Compound & Symmetry & Case & Theory & Remark & Result \\
\hline
rhombohedral SrCa$_{2}$(PO$_{4}$)$_{2}$ & #166 & free holes & r2SCAN+SOC & - & Seebeck coefficient at 900 K (doping 1e+18 per cm³) 853 μV/K; Seebeck coefficient at 900 K (doping 1e+19 per cm³) 654 μV/K; Seebeck coefficient at 900 K (doping 1e+20 per cm³) 456 μV/K; Seebeck coefficient at 900 K (doping 1e+21 per cm³) 259 μV/K \\
rhombohedral Sb$_{2}$TeS$_{2}$ & #160 & free holes & HSE06+SOC & - & Seebeck coefficient at 900 K (doping 1e+18 per cm³) 246 μV/K; Seebeck coefficient at 900 K (doping 1e+19 per cm³) 495 μV/K; Seebeck coefficient at 900 K (doping 1e+20 per cm³) 323 μV/K; Seebeck coefficient at 900 K (doping 1e+21 per cm³) 144 μV/K \\
alpha-B & - & CB electrons & HSE06+SOC & - & Seebeck coefficient at 900 K (doping 1e+18 per cm³) -781 μV/K; Seebeck coefficient at 900 K (doping 1e+19 per cm³) -583 μV/K; Seebeck coefficient at 900 K (doping 1e+20 per cm³) -385 μV/K; Seebeck coefficient at 900 K (doping 1e+21 per cm³) -194 μV/K \\
monoclinic NaNbO$_{2}$F$_{2}$ & #14 & CB electrons & HSE06+SOC & - & Seebeck coefficient at 900 K (doping 1e+18 per cm³) -814 μV/K; Seebeck coefficient at 900 K (doping 1e+19 per cm³) -615 μV/K; Seebeck coefficient at 900 K (doping 1e+20 per cm³) -417 μV/K; Seebeck coefficient at 900 K (doping 1e+21 per cm³) -217 μV/K \\
rhombohedral Pb$_{2}$O$_{3}$ & #148 & free holes & r2SCAN+SOC & - & Seebeck coefficient at 900 K (doping 1e+18 per cm³) 766 μV/K; Seebeck coefficient at 900 K (doping 1e+19 per cm³) 568 μV/K; Seebeck coefficient at 900 K (doping 1e+20 per cm³) 369 μV/K; Seebeck coefficient at 900 K (doping 1e+21 per cm³) 171 μV/K \\
tetragonal Zn$_{3}$BeTe$_{4}$ & #121 & CB electrons & r2SCAN+SOC & - & Seebeck coefficient at 900 K (doping 1e+18 per cm³) -686 μV/K; Seebeck coefficient at 900 K (doping 1e+19 per cm³) -489 μV/K; Seebeck coefficient at 900 K (doping 1e+20 per cm³) -300 μV/K; Seebeck coefficient at 900 K (doping 1e+21 per cm³) -143 μV/K \\
monoclinic GaAlO3 & C2/m & electrons & r2SCAN+SOC & - & Seebeck coefficient at 900 K (doping 1e+18 per cm³) -503 μV/K; Seebeck coefficient at 900 K (doping 1e+19 per cm³) -307 μV/K; Seebeck coefficient at 900 K (doping 1e+20 per cm³) -132 μV/K \\
orthorhombic ZnSe$_{2}$O$_{5}$ & #60 & free holes & r2SCAN+SOC & - & Seebeck coefficient at 900 K (doping 1e+18 per cm³) 702 μV/K; Seebeck coefficient at 900 K (doping 1e+19 per cm³) 504 μV/K; Seebeck coefficient at 900 K (doping 1e+20 per cm³) 307 μV/K; Seebeck coefficient at 900 K (doping 1e+21 per cm³) 124 μV/K \\
orthorhombic Li$_{2}$SnTeO$_{6}$ & #34 & CB electrons & r2SCAN+SOC & - & Seebeck coefficient at 900 K (doping 1e+18 per cm³) -538 μV/K; Seebeck coefficient at 900 K (doping 1e+19 per cm³) -341 μV/K; Seebeck coefficient at 900 K (doping 1e+20 per cm³) -159 μV/K \\
monoclinic RhV$_{3}$O$_{9}$ & #15 & CB electrons & r2SCAN+SOC & The undoped crystal's own electrons and holes change the coefficient by 10 μV/K or more up to 10¹⁹ per cm³ at 900 K, and the second set's often at heavier doping and lower temperature too. Those values hang on the gap, and on giving electrons and holes the same relaxation time. r2SCAN usually makes a gap too narrow. HSE06 gives these bands a gap of 2.19 eV & Seebeck coefficient at 900 K (doping 1e+18 per cm³) -462 μV/K; Seebeck coefficient at 900 K (doping 1e+19 per cm³) -511 μV/K; Seebeck coefficient at 900 K (doping 1e+20 per cm³) -328 μV/K; Seebeck coefficient at 900 K (doping 1e+21 per cm³) -149 μV/K \\
rhombohedral PbSb$_{2}$Te$_{4}$ & #166 & free holes & r2SCAN+SOC & The undoped crystal's own electrons and holes change the coefficient by 10 μV/K or more up to 10¹⁸ per cm³ at 300 K, up to 10¹⁹ at 600 K and up to 10²⁰ at 900 K, and the second set's often at heavier doping and lower temperature too. Those values hang on the gap, and on giving electrons and holes the same relaxation time. r2SCAN usually makes a gap too narrow. HSE06 gives these bands a gap of 0.12 eV & Seebeck coefficient at 900 K (doping 1e+18 per cm³) 19 μV/K; Seebeck coefficient at 900 K (doping 1e+19 per cm³) 81 μV/K; Seebeck coefficient at 900 K (doping 1e+20 per cm³) 214 μV/K; Seebeck coefficient at 900 K (doping 1e+21 per cm³) 104 μV/K \\
monoclinic Cu$_{2}$HgSiTe$_{2}$S$_{2}$ & #5 & CB electrons & r2SCAN+SOC & The undoped crystal's own electrons and holes change the coefficient by 10 μV/K or more up to 10¹⁸ per cm³ at 600 K and up to 10¹⁹ at 900 K, and the second set's often at heavier doping and lower temperature too. Those values hang on the gap, and on giving electrons and holes the same relaxation time. r2SCAN usually makes a gap too narrow. HSE06 gives these bands a gap of 0.96 eV & Seebeck coefficient at 900 K (doping 1e+18 per cm³) -190 μV/K; Seebeck coefficient at 900 K (doping 1e+19 per cm³) -272 μV/K; Seebeck coefficient at 900 K (doping 1e+20 per cm³) -172 μV/K \\
monoclinic BaAg$_{2}$SiSe$_{2}$S$_{2}$ & #5 & free holes & HSE06+SOC & - & Seebeck coefficient at 900 K (doping 1e+18 per cm³) 526 μV/K; Seebeck coefficient at 900 K (doping 1e+19 per cm³) 330 μV/K; Seebeck coefficient at 900 K (doping 1e+20 per cm³) 151 μV/K \\
tetragonal Al$_{2}$WO$_{6}$ & #136 & CB electrons & HSE06+SOC & - & Seebeck coefficient at 900 K (doping 1e+18 per cm³) -655 μV/K; Seebeck coefficient at 900 K (doping 1e+19 per cm³) -457 μV/K; Seebeck coefficient at 900 K (doping 1e+20 per cm³) -263 μV/K; Seebeck coefficient at 900 K (doping 1e+21 per cm³) -100 μV/K \\
cubic K$_{4}$SrU$_{3}$O$_{12}$ & #229 & CB electrons & r2SCAN+SOC & The undoped crystal's own electrons and holes change the coefficient by 10 μV/K or more up to 10¹⁸ per cm³ at 900 K, and the second set's often at heavier doping and lower temperature too. Those values hang on the gap, and on giving electrons and holes the same relaxation time. r2SCAN usually makes a gap too narrow; The electrons are so heavy that they may hop rather than move in bands, which the calculation assumes & Seebeck coefficient at 900 K (doping 1e+18 per cm³) -874 μV/K; Seebeck coefficient at 900 K (doping 1e+19 per cm³) -702 μV/K; Seebeck coefficient at 900 K (doping 1e+20 per cm³) -504 μV/K; Seebeck coefficient at 900 K (doping 1e+21 per cm³) -308 μV/K \\
orthorhombic AgScSnS$_{4}$ & #74 & free holes & r2SCAN+SOC & The undoped crystal's own electrons and holes change the coefficient by 10 μV/K or more up to 10¹⁹ per cm³ at 600 K and up to 10²⁰ at 900 K, and the second set's often at heavier doping and lower temperature too. Those values, of which some even have their sign reversed, hang on the gap, and on giving electrons and holes the same relaxation time. r2SCAN usually makes a gap too narrow. HSE06 gives these bands a gap of 0.92 eV & Seebeck coefficient at 900 K (doping 1e+18 per cm³) -90 μV/K; Seebeck coefficient at 900 K (doping 1e+19 per cm³) 65 μV/K; Seebeck coefficient at 900 K (doping 1e+20 per cm³) 321 μV/K; Seebeck coefficient at 900 K (doping 1e+21 per cm³) 159 μV/K \\